LiMoBeB3 (No. 156) / r2SCAN / density: 4.15 g cm⁻³ / cohesive energy: 5.08 eV per atom
MnGeO2 (No. 15) / r²SCAN+U / density: 5.02 g cm⁻³ / energy above the convex hull of competing phases: 220 meV/atom
ErZn2Ga2 (I4/mmm) / r2SCAN / density: 8.25 g cm⁻³ / energy above the convex hull of competing phases: -35 meV/atom / N(EF): 0.19 per eV per atom
CaTiN2 (No. 129) / rev-vdW-DF2 / density: 3.60 g cm⁻³ / energy above the convex hull of competing phases: -70 meV/atom
CuV3Se5 (No. 1) / r²SCAN+rVV10 / density: 4.80 g cm⁻³ / cohesive energy: 4.23 eV per atom / N(EF): 0.089 per eV per atom
BST50 (BaSrTi2O6) (No. 8) / r2SCAN / density: 5.55 g cm⁻³ / energy above the convex hull of competing phases: 2 meV/atom / cohesive energy: 6.45 eV per atom
LaIrIn (No. 189) / r2SCAN / density: 10.61 g cm⁻³ / cohesive energy: 5.26 eV per atom / N(EF): 0.85 per eV per atom
Na2LiInP2 (No. 72) / r²SCAN+rVV10 / density: 3.04 g cm⁻³ / cohesive energy: 2.85 eV per atom
AgCO3 (No. 40) / rev-vdW-DF2 / density: 3.73 g cm⁻³ / N(EF): 0.377 per eV per atom
Re3B (No. 63) / r2SCAN / density: 19.20 g cm⁻³ / energy above the convex hull of competing phases: -25 meV/atom / cohesive energy: 7.43 eV per atom / N(EF): 0.54 per eV per atom [measured: density = 19.4 g/cm³]
Pd2Au7P (No. 65), ISPIN = 1 / r2SCAN / density: 15.86 g cm⁻³ / cohesive energy: 3.63 eV per atom / N(EF): 0.34 per eV per atom
ordered Sn0.2Ge0.8Te (No. 160) / r²SCAN+rVV10 / density: 6.20 g cm⁻³ / cohesive energy: 3.31 eV per atom
Ba2AsI (No. 166) / r²SCAN+rVV10 / density: 4.80 g cm⁻³ / energy above the convex hull of competing phases: -69 meV/atom / cohesive energy: 4.00 eV per atom
Ni2FeOF5 (P-421m) / r²SCAN+U / density: 4.72 g cm⁻³ / energy above the convex hull of competing phases: 29 meV/atom
GaO(OH) (Pca21) / r2SCAN / density: 5.42 g cm⁻³ / energy above the convex hull of competing phases: 19 meV/atom / cohesive energy: 4.42 eV per atom [measured: GaO(OH) (phase not stated): density = 5.23 g/cm³ (orthorhombic)]
Cs2TeBr2F4 (No. 139) / r2SCAN / density: 3.66 g cm⁻³ / energy above the convex hull of competing phases: 71 meV/atom / cohesive energy: 3.24 eV per atom
NiPI7 (No. 173) / r2SCAN / density: 4.07 g cm⁻³ / energy above the convex hull of competing phases: 34 meV/atom / cohesive energy: 2.02 eV per atom
ReMn5Os4 (No. 65) / r2SCAN / density: 15.04 g cm⁻³ / cohesive energy: 5.64 eV per atom / N(EF): 0.54 per eV per atom
ScNiAl (No. 63) / r2SCAN / density: 4.71 g cm⁻³ / cohesive energy: 4.71 eV per atom / N(EF): 0.60 per eV per atom
LiPtBi (No. 216) / r2SCAN / density: 10.75 g cm⁻³ / energy above the convex hull of competing phases: 26 meV/atom / cohesive energy: 3.65 eV per atom / N(EF): 0.46 per eV per atom
HfTe (No. 129) / r2SCAN / density: 9.85 g cm⁻³ / energy above the convex hull of competing phases: 27 meV/atom / cohesive energy: 5.10 eV per atom / N(EF): 0.60 per eV per atom
Zr2AsPSe2 (No. 115) / r2SCAN / density: 6.43 g cm⁻³ / energy above the convex hull of competing phases: 79 meV/atom / cohesive energy: 5.01 eV per atom / N(EF): 0.33 per eV per atom
KPd2AlO6 (No. 162) / r²SCAN+rVV10 / density: 4.27 g cm⁻³ / energy above the convex hull of competing phases: -2 meV/atom / cohesive energy: 4.55 eV per atom
LiLaS2 (P3m1) / r2SCAN / density: 3.40 g cm⁻³ / energy above the convex hull of competing phases: 69 meV/atom / cohesive energy: 4.93 eV per atom
RbCdAuS2 (No. 54) / r²SCAN+rVV10 / density: 5.73 g cm⁻³ / cohesive energy: 3.26 eV per atom
NaInPo2 (No. 33) / r²SCAN+rVV10 / density: 5.69 g cm⁻³ / cohesive energy: 2.66 eV per atom
Re2FeCoSi2 (No. 40) / r2SCAN / density: 12.95 g cm⁻³ / cohesive energy: 5.85 eV per atom / N(EF): 0.37 per eV per atom
Ga3P2Sb (No. 119) / PBEsol / density: 4.793 g cm⁻³ / average nearest-neighbor distance: 2.423 Å / cell parameter a: 4.006 Å / unit-cell parameter c: 16.97 Å / average of the 4 shortest interatomic distances from the Sb site: 2.579 Å
CdB26N26 (No. 150) / r²SCAN+D4 / density: 1.82 g cm⁻³
VWO4 (No. 31) / PBE / density: 7.639 g cm⁻³ / average nearest-neighbor distance: 1.938 Å / cell parameter a: 2.843 Å / lattice parameter b: 9.541 Å / unit-cell parameter c: 4.789 Å / average of the 6 shortest interatomic distances from the V site: 1.977 Å
ThTeS (No. 62) / r²SCAN+rVV10 / density: 8.25 g cm⁻³ / energy above the convex hull of competing phases: -98 meV/atom / cohesive energy: 5.95 eV per atom
AgCuF6 (No. 149) / r2SCAN / density: 5.00 g cm⁻³ / cohesive energy: 2.91 eV per atom